Simulation summary

r2SCAN+rVV10 run on Fm-3m CaF2(110) on P-43m Cu3TaSe4(110) finished: ideal work of separation = 0.612 J/m2, minimum interfacial distance = 1.90 Å, interface dipole = -0.712 eV
r2SCAN run on triclinic CaSi2O5 finished: electron polaron coupling constant α = 1.99, polaronic binding energy of a conduction electron = 172 meV, electron polaron effective mass = 0.69 m₀, Fröhlich electron-phonon coupling parameter for holes = 5.97, average LO phonon energy = 84 meV
r2SCAN+rVV10 run on MoSe2 monolayer on an Au(100) electrode finished: Wad (unrelaxed) = 0.788 J/m2, interfacial spacing = 2.726 Å, WF of the contact = 5.205 eV, sheet-induced vacuum level shift = -0.644 eV
HSE06 run on TlAgSe(001) surface [Pnma], top layer Tl, then Se, from the bulk band edges finished: surface ionization energy = 4.42 eV
LDA run on SnGeSi4 [Imm2] finished: V/N = 22.2 A^3/atom
r2SCAN+rVV10 run on Th3P4-type Th3Sb4(110) on a cubic CuBr(110) substrate finished: ideal work of separation = 1.26 J/m2, minimum interfacial distance = 2.53 Å, interface dipole = -0.76 eV
r2SCAN + spin-orbit coupling run on barium diselenide (BaSe2) [C2/c] (remark: The undoped crystal's own electrons and holes change the coefficient by 10 μV/K or more up to 10¹⁹ per cm³ at 900 K, and the second set's often at heavier doping and lower temperature too. Those values, of which some even have their sign reversed, hang on the gap, and on giving electrons and holes the same relaxation time. r2SCAN usually makes a gap too narrow. HSE06 gives these bands a gap of 1.58 eV) finished: ni at 600 K = 1.7e+16 per cm³, ni at 900 K = 8.8e+17 per cm³
r2SCAN+rVV10 run on C12H12Cl4N2O2Pu [P-1] finished: μ_Pu = 1.62 Bohr magnetons, μ_O = -0.10 Bohr magnetons
r2SCAN run on Ta2Pd6Pt [C2/m] finished: DOS at the Fermi level = 0.48 per eV per atom
r2SCAN run on V2FeGe(100) surface [Ama2], top layer a half layer of V, then VFeGe finished: mean in-plane tensile surface stress = 1.5 N/m
r2SCAN run on NaSnClF2 [P21/m] finished: V/N = 19.1 A^3/atom
HSE12+SOC run on Rh2NiGa3(110) surface [P4/mmm], 8.5 Å film finished: theoretical Eg = 0.00 eV